Calculated properties

formula; symmetry; theory; remark; result
Sc₁₁Rh₄; No. 225; r2SCAN meta-GGA; -; "conventional cell volume 2395 Å³; number of formula units Z 8"
Hg₄SSe₃; No. 156; r²SCAN+D3(BJ); -; "unit cell volume 225.7 Å³; number of formula units Z 1"
Pd9Ga2Sb; P4/mmm; r2SCAN meta-GGA; -; cell volume V (Z = 1) 182.0 Å³
NiScO₃; No. 63; r²SCAN+U; -; unit cell volume (20 atoms) 213.8 Å³
LaLu5ScAlO12; Cm; MACE-MPA-0+D3(BJ) (machine-learned potential); -; unit cell volume (40 atoms) 521.4 Å³
ZrVNb2N4; P3m1; r2SCAN meta-GGA; -; unit cell volume (Z = 1) 83.66 Å³
MgScZr; No. 129; MACE-MPA-0 (machine-learned potential); -; volume of the unit cell (6 atoms) 140.4 Å³
V₆Sn₂O; No. 164; MACE-MPA-0 (machine-learned potential); doubtful: it relaxed to a cell whose proportions differ from the given one's by over 8%; unit cell volume (9 atoms) 139.3 Å³
1:2 ordered perovskite Ba₃NiNb₂O₉; -; CHGNet 0.3.0 (machine-learned potential); -; "unit cell volume 212.2 Å³; number of formula units Z 1; volume per atom 14.15 Å³"
KLi₂PO₃S; No. 8; SevenNet-l3i5 (machine-learned potential); -; conventional cell volume (Z = 2) 235.6 Å³
Cs₂PdTeO₆; No. 164; HSE06 hybrid DFT; -; cell volume V (Z = 1) 195.6 Å³
RuIrO4; Pmn21; r2SCAN meta-GGA; -; cell volume V (12 atoms) 127.2 Å³
CsTlF₂; No. 123; PET-OMat-S (machine-learned potential); -; unit cell volume (4 atoms) 103.3 Å³
IrPtAl₂; No. 47; HSE06 hybrid DFT; -; unit-cell volume (4 atoms) 55.46 Å³
LiBiSe; No. 11; SOGGA; -; "volume of the unit cell 152.5 Å³; number of atoms in the cell 6"
Mn₂Fe₂PtNi₅; No. 99; PET-OMat-S (machine-learned potential); -; "unit-cell volume 120.9 Å³; number of atoms in the cell 10; volume per atom 12.09 Å³"
La₂HgPbSi₂; No. 44; DFT (PBEsol); -; "unit cell volume 302.7 Å³; number of atoms in the cell 12"
Ba₂SrSeO₆; No. 225; SCAN+rVV10; -; "volume of the conventional unit cell 584.4 Å³; number of formula units Z 4"
KCaAs; No. 129; MS1; -; "unit cell volume 205.4 Å³; number of atoms in the cell 6"
CeInGaH; No. 156; r2SCAN meta-GGA; -; unit cell volume (4 atoms) 79.16 Å³
TlTiWO₅F; No. 46; r2SCAN meta-GGA; -; volume of the unit cell (Z = 4) 545.0 Å³
Sr₂BiNbO₆; No. 123; r2SCAN meta-GGA; -; "conventional cell volume 151.9 Å³; number of formula units Z 1; volume per atom 15.19 Å³"
P₃N₅; No. 55; r2SCAN meta-GGA; -; cell volume V (16 atoms) 145.4 Å³
Li₅BiSe₄; No. 71; r²SCAN+rVV10; -; "conventional cell volume 429.2 Å³; number of formula units Z 2"
Cu2NiSiO4; P2/m; HSE06 hybrid DFT; -; "unit-cell volume 80.58 Å³; number of formula units Z 1"
Ti₂O(PO₄)₂·H₂O; No. 4; r2SCAN meta-GGA; -; volume of the conventional unit cell (Z = 2) 343.7 Å³
CaLa₂P₂; No. 139; r2SCAN meta-GGA; -; "cell volume 315.0 Å³; number of atoms in the cell 10"
B₅CN₄; No. 119; r2SCAN meta-GGA; -; cell volume V (Z = 2) 120.8 Å³
Li2Sn3SiTe6; C2/m; r2SCAN meta-GGA; -; unit cell volume (24 atoms) 663.6 Å³
TiTa₂Nb₃N₆; No. 156; DFT (PBEsol); -; "volume of the conventional unit cell 125.6 Å³; number of formula units Z 1; volume per atom 10.47 Å³"
CrNb₂CN₂; No. 71; PET-OMat-S (machine-learned potential); -; volume of the conventional unit cell (12 atoms) 127.3 Å³
hcp Ca; P63/mmc; DFT-LDA; -; conventional cell volume (2 atoms) 76.42 Å³